crystal, symmetry, method, R at λ = 450 nm [%], R at λ = 550 nm [%], R at λ = 633 nm [%], R at λ = 650 nm [%]
Mn1 Te2 Zr6, "P6̄2m, No. 189", r2SCAN, 48, 54, 56, 55